Simulation summary

Within r2SCAN+U, Rb2BaPuF8 in I-4m2 is found to have an E_hull of 7 meV/atom and a ρ of 5.22 g/cm³.
Within r2SCAN, Rh2O3(II)-type gallium oxide (T = 600 K) is found to have a phonon frequency below which 50% of the heat is carried for a grain size of 100 nm of 109 cm⁻¹ and a phonon frequency below which 90% of the heat is carried for a grain size of 100 nm of 309 cm⁻¹.
The complex formed by Li on the Zn site and Hf on the In site in IGZO in P2/m (ordered mixed crystal) was studied in HSE06, where its E_bind (Fermi energy at the valence band edge, energy released on pairing) equals -0.04 eV, its E_bind (Fermi energy at mid-gap, energy released on pairing) equals 0.48 eV, its E_bind (Fermi energy at the conduction band edge, energy released on pairing) equals 0.48 eV and its E_bind (neutral pair from neutral constituents, energy released on pairing) equals 2.86 eV.
Ta₂RhIrSn₂ in Pm was studied in r2SCAN, where its electron effective mass m* equals 0.31 m₀.
Within r2SCAN, La₃FeIn in Pm3̄m is found to have a La–Fe nearest-neighbor distance of 2.63 Å and a La–In nearest-neighbor distance of 3.72 Å.
Ce₃ThO₈ in Pm3̄m was studied in r2SCAN, where its electron effective mass m* equals 20.00 m₀.
Cs7Np3O6Cl12 in I-43d was studied in r2SCAN+rVV10, where its net magnetization equals 0.057 T and its electron spin polarisation at εF equals 100 %.
The neutral N self-interstitial in Ga₅AlN₆ in C222 (24 atoms per supercell, pure elements as reference) was studied in PBEsol, where its energy of formation equals 4.6 eV.